Simulation summary

| Compound | Symmetry | Case | Functional | Calculated band gap [eV] |
|---|---|---|---|---|
| HgGe2Si2O7 | P-1, No. 2 | start: r²SCAN | GW (G0W0@r2SCAN) | 5.56 |
| TaGa14CuN16 | Pmm2, No. 25 | - | r2SCANh | 1.16 |
| Pt2SnO6 | C2/m | - | HSE06 | 2.29 |
| RbBaCuCl4 | P21/m | - | HSE06 | 4.38 |